Calculations on MgAl2Te2Se2 [C2] with r²SCAN+rVV10 yield a shear modulus G of 19.1 GPa, a Young's modulus E of 48.8 GPa, a Poisson coefficient of 0.28, a mass density of 4.07 g cm⁻³, an incompressibility K of 36.1 GPa and an A^U of 1.3. Calculations on Nb2VFe5B2 [P4/mbm, no. 127] with DFT-r2SCAN yield an avg. Bader charge (Nb) of 1.23 e, an avg. Bader charge (V) of 0.90 e, an avg. Bader charge (Fe) of -0.36 e and an avg. Bader charge (B) of -0.79 e. With r²SCAN+U+rVV10, we obtain for MnH10C8O12 [P-1, no. 2] an elastic tensor component C44 of 22.4 GPa, an elastic tensor component C55 of 19.2 GPa, an elastic tensor component C66 of 33.6 GPa, an elastic tensor component C14 of -0.3 GPa, an elastic tensor component C15 of 6.9 GPa and an elastic tensor component C16 of -32.6 GPa. With DFT-r2SCAN, we obtain for Sc2MgAu4Al [R-3m] a scandium 3d density of states at the Fermi energy per eV per scandium atom of 0.88, a gold 5d density of states at the Fermi energy per eV per gold atom of 0.086 and an aluminum 3p density of states at the Fermi energy per eV per aluminum atom of 0.39.